Formula & Symmetry & Method & D$_{calc}$ [g/cm^3] & Cohesive energy [eV per atom] \\
\hline
Mn2ZrS4 & P4122 & r2SCAN+rVV10 & 3.78 & 4.99 \\